Simulation summary

When CsV7Cr2Sn7Sb4 (space group Cmmm) is calculated with r²SCAN+rVV10, the volume of the conventional unit cell (Z = 2) is 974.0 Å³.
When cobalt (space group #225) is calculated with DFT-PBEsol, the unit cell volume is 41.41 Å³, the number of atoms in the cell is 4 and the volume per atom is 10.35 Å³.
We ran r²SCAN+rVV10 on C₂Cl₄N₃P (space group #63) and found that its volume of the conventional unit cell is 759.5 Å³ and its number of formula units Z is 4.
When stannite CZGSe (space group #121) is calculated with DFT-r2SCAN, the conventional cell volume is 349.1 Å³, the number of atoms in the cell is 16 and the volume per atom is 21.82 Å³.
We ran DFT-PBEsol on Ti₃Co (space group #194) and found that its cell volume V is 115.8 Å³, its number of formula units Z is 2 and its volume per atom is 14.47 Å³.
When Ag₄Bi₂O₅ (space group #52) is calculated with DFT-HSE06, the unit cell volume (44 atoms) is 769.1 Å³ and the volume per atom is 17.48 Å³.
When LaSn (space group Pm-3m) is calculated with DFT-HSE06, the conventional cell volume (2 atoms) is 62.18 Å³.
When ZrMn2Pt9 (space group P4/mmm) is calculated with DFT-r2SCAN, the conventional cell volume (Z = 1) is 185.0 Å³ and the volume per atom is 15.42 Å³.